Calculated properties

PET-MAD-S 1.6 (machine-learned potential) predicts that Y on the Zr site in InZrSb₂ (Amm2) (1 out of 6) has an energy of substitution of -0.9 eV.
PET-OMAD-S (machine-learned potential) gives LaRhGa3 (I4mm) a lowest optical phonon frequency at Γ (imaginary shown as negative) of 67.41 cm^-1.